- α-platinum dioxide [P3̄m1], freestanding sheet, 2-layer stack: DFT-LDA energy of cleavage 0.24 J/m2
- Ba₃WO₃N₂ [I4cm]: r2SCAN+rVV10 total magnetic moment per atom 0.00 μB/atom